Calculated properties

DD-RSH-CAM run on cubic HgCd3S4 (space group P-43m), Li atom occupying a Hg lattice site (LiHg) (remark: further charges may be stable) finished: (−/+) transition level above the valence band = 0.57 eV, (−/+) transition level below the conduction band = 1.54 eV